Calculated properties

ordered GaP0.8Sb0.2 [No. 82] by DFT-r2SCAN (remark: doubtful) → me* 0.30 mₑ
Cs5NbS4Br2 [No. 38] by r²SCAN+rVV10 → me* 2.10 mₑ
ordered CsK0.5Rb0.5Te0.5Se2.5 [No. 8] by DFT-PBEsol → me* 0.58 mₑ
BaCdBe2Cl8 [No. 148] by DFT-r2SCAN → me* 1.50 mₑ
ordered CuAl0.5In0.5O2 [No. 166], on the lattice of Cu2InGaO4 by DFT-r2SCAN → me* 0.66 mₑ
NaBa4Sb3O12 [Im-3m] by DFT-r2SCAN → me* 0.38 mₑ
Na2BaMnP2O8 [No. 164] by HLE16 → me* 2.75 mₑ
KBa2USe5 [Immm] by r²SCAN+rVV10 → me* 5.80 mₑ